Simulation summary

Within AMSET without the carriers' screening of phonons (r2SCAN's bands fitted to HSE06's, with spin-orbit coupling), Ag2 S4 Sn1 Zn1 [I-42m, tetragonal] is found to have a mobility of electrons at 300 K by AMSET of 342 cm²/(V s), a peak power factor with electrons at 300 K by AMSET of 3.4 μW/(cm K²), a Seebeck coefficient with 10¹⁹ electrons per cm³ at 300 K by AMSET of -116 μV/K, a peak figure of merit with electrons at 300 K for an assumed lattice of 0.09, a mobility of electrons at 300 K by AMSET along the second-best axis of 361 cm²/(V s) and a rate at which polar phonons scatter electrons in the pure crystal at 300 K of 23.1 per ps. Sb2TeS2 [R-3m] was studied in AMSET without the carriers' screening of phonons (r2SCAN's bands fitted to HSE06's, with spin-orbit coupling), where its mobility of electrons at 300 K by AMSET equals 206 cm²/(V s), its peak power factor with electrons at 300 K by AMSET equals 16.2 μW/(cm K²), its Seebeck coefficient with 10¹⁹ electrons per cm³ at 300 K by AMSET equals -227 μV/K, its peak figure of merit with electrons at 300 K for an assumed lattice equals 0.40, its mobility of electrons at 300 K by AMSET along the second-best axis equals 280 cm²/(V s) and its rate at which polar phonons scatter electrons in the pure crystal at 300 K equals 39.0 per ps. Within AMSET without the carriers' screening of phonons (r2SCAN's bands fitted to HSE06's, with spin-orbit coupling), Ag1 Al1 Au1 In1 Te4 [I-4, tetragonal] (temperature: 300, bands: hse06, carriers: electrons, doping: 19) is found to have a mobility of electrons at 300 K by AMSET of 745 cm²/(V s), a mobility of electrons at 300 K by AMSET along the second-best axis of 745 cm²/(V s), a share of polar phonons in the pure crystal's scattering of electrons at 300 K of 96 %, a rate at which polar phonons scatter electrons in the pure crystal at 300 K of 21.4 per ps, a mobility with 10¹⁹ electrons per cm³ at 300 K by AMSET of 401 cm²/(V s) and a conductivity with 10¹⁹ electrons per cm³ at 300 K by AMSET of 642 S/cm.